* PdGeS (P2<sub>1</sub>3): DFT-HSE06 calculated band gap E<sub>g</sub> 0.57 eV
* LaGeI (R-3m): rev-vdW-DF2 calculated band gap E<sub>g</sub> 0.00 eV
* CaY2S4 (Pnma): r²SCANh calculated band gap E<sub>g</sub> 2.51 eV
* MgGa<sub>2</sub>GeO<sub>6</sub> (R3): DFT-HSE06 calculated band gap E<sub>g</sub> 4.82 eV
* CaZn<sub>2</sub>P<sub>2</sub> (P-3m1): DD-r²SCANH with spin-orbit coupling calculated band gap E<sub>g</sub> 1.60 eV
* Ni<sub>2</sub>Be<sub>2</sub>Al (I4/mmm): DFT-r2SCAN calculated band gap E<sub>g</sub> 0.00 eV
* Cs<sub>2</sub>PdBr<sub>5</sub> (I4/mmm): HSEsol calculated band gap E<sub>g</sub> 1.75 eV
* NaMgGaP<sub>2</sub> (P3m1): HSEsol calculated band gap E<sub>g</sub> 1.12 eV
* layered LiRhO2 (R-3m), -2% biaxial strain in the (0001) plane: DFT (LDA) calculated band gap E<sub>g</sub> 1.35 eV
* BeTe (F-43m): DFT-PBE calculated band gap E<sub>g</sub> 1.96 eV; vs measured: band gap 2.8 eV (indirect)
* CoMnO(AsO<sub>4</sub>) (C2/c): PBE+U calculated band gap E<sub>g</sub> 0.47 eV
* TaNb (Pm-3m), same cell size and shape as TaMo: DFT-r2SCAN calculated band gap E<sub>g</sub> 0.00 eV